First-principles data

Calculations on C5H9Cl4FeN2 [P21] with r2SCAN+rVV10 yield an enthalpy of formation of -0.41 eV atom⁻¹.
Calculations on BaCuSeF [P4/nmm] with r2SCAN meta-GGA yield a mean Ba Bader volume of 24.2 Å3, a mean Cu Bader volume of 14.2 Å3, a mean Se Bader volume of 28.6 Å3 and a mean F Bader volume of 14.7 Å3.